formula, space group, functional, cell volume V (16 atoms) [Å³]
Pb₃ZnSTeSe₂, "Amm2, orthorhombic", r2SCAN, 480.1